compound & space group & theory & κph anisotropy ratio (max/min, 300 K, r2SCAN-BTE) & lattice thermal conductivity along the least conductive direction at room temperature (BTE, r2SCAN) [W m⁻¹ K⁻¹] & mean relative phonon linewidth at room temperature (dispersion-corrected r2SCAN) [%] & average lattice thermal conductivity at room temperature from the Boltzmann transport equation with r2SCAN [W m⁻¹ K⁻¹] \\
\hline
MgCdSeS & P3m1 & Boltzmann equation in r²SCAN+rVV10 & 1.45 & 6.96 & 1.5 & 9.04 \\